At the SCAN+rVV10 level, Cs3AsF6 (Fm-3m, no. 225) shows a unit cell volume of 884.3 Å³ and a number of atoms in the cell of 40.
According to r2SCAN+D4, Al2PAs (R-3m) has a unit cell volume (hexagonal axes) of 405.7 Å³ and a number of atoms in the cell of 24.
According to r2SCAN+rVV10, Sr2ZnSiS5 (Pbca, no. 61) has a unit cell volume (Z = 8) of 1636 Å³.
At the MACE-MPA-0 (machine-learned potential) level, θ-tantalum mononitride shows a unit-cell volume of 21.71 Å³ and a number of formula units Z of 1.
According to DFT-LDA, hexagonal lanthanum oxysulphide (P-3m1, no. 164) has a unit cell volume of 95.08 Å³ and a number of formula units Z of 1.
At the MACE-MPA-0 (machine-learned potential) level, Zr2Nb2Pd (I4/mmm) shows a cell volume V (Z = 2) of 192.8 Å³.
At the PET-OMat-S (machine-learned potential) level, In2GaAlAs4 (Cm) shows a unit cell volume of 423.6 Å³, a number of atoms in the cell of 16 and a volume per atom of 26.47 Å³.
At the DFT (PBE) level, Er3Cr4Pd8 (Fm-3m, no. 225) shows a volume of the conventional unit cell of 2084 Å³ and a number of atoms in the cell of 120.
At the r2SCAN meta-GGA level, Fe13InGa2 (Amm2, no. 38) shows a unit cell volume of 402.0 Å³ and a number of formula units Z of 2.
At the DFT (PBE) level, KAg2PS4 (I-42m, no. 121) shows a volume of the unit cell (16 atoms) of 375.7 Å³.
According to r2SCAN meta-GGA, La2ScNi9 (R-3m) has a unit cell volume (hexagonal axes) of 517.3 Å³, a number of atoms in the cell of 36 and a volume per atom of 14.37 Å³.
According to r2SCAN meta-GGA, Ta5As4 (I4/m, no. 87) has a volume of the conventional unit cell of 333.4 Å³, a number of atoms in the cell of 18 and a volume per atom of 18.52 Å³.
At the DFT (PBEsol) level, YAlN2 (P3m1, no. 156) shows a unit cell volume (4 atoms) of 56.34 Å³.
According to r2SCAN+rVV10, defect chalcopyrite ZnGa2Te4 (I-4) has a unit-cell volume of 421.0 Å³ and a number of formula units Z of 2.
At the GFN1-xTB (tight binding) level, Ga3PAs2 (P63mc) shows a volume of the conventional unit cell of 281.4 Å³ and a number of formula units Z of 2.
At the r2SCAN+rVV10 level, KLiO (P213) shows a unit-cell volume of 160.7 Å³ and a number of formula units Z of 4.
At the r2SCAN meta-GGA level, Ti3Ta2NbGeSi2 (Amm2) shows a unit-cell volume of 286.6 Å³ and a number of atoms in the cell of 18.
According to DFT (PBEsol), Pb2C (I-4m2) has a volume of the unit cell (12 atoms) of 292.6 Å³.
According to r2SCAN+rVV10, AlSi2P (R3m) has a conventional cell volume (hexagonal axes, Z = 6) of 488.4 Å³.
At the r2SCAN-L level, CaFe2C2 (I4/mmm, no. 139) shows a volume of the unit cell (Z = 2) of 117.7 Å³.
According to PET-MAD-S 1.6 (machine-learned potential), Ge2SiC (P-4m2, no. 115) has a conventional cell volume (Z = 1) of 65.41 Å³.
At the r2SCAN+rVV10 level, TlRhSe2 (R-3m, no. 166) shows a unit cell volume (hexagonal axes) of 268.0 Å³ and a number of atoms in the cell of 12.
At the r2SCAN meta-GGA level, Ga5RuO4 (P2_1/m, no. 11) shows a cell volume V of 956.0 Å³ and a number of formula units Z of 8.
According to r2SCAN+U, CdFe(SO4)2 (C2/m, no. 12) has a conventional cell volume of 296.6 Å³, a number of formula units Z of 2 and a volume per atom of 12.36 Å³.